Simulation summary

antifluorite K2S(110)/cubic ScNiBi(110)
functional: r2SCAN+rVV10
work of separation: 0.884 J/m^2
smallest cross-interface atomic separation: 2.33 Å
interface dipole (ID): -2.59 eV

SrMgIn2Ga2 in P-3m1
functional: r2SCAN
ε″ (interband, 3 eV): 9.4
ε″ (interband, 5 eV): 5.3